DFT results

[r2SCAN] CuSbSe in Pmn21, (100) surface, 9.6 Å film: work function = 4.72 eV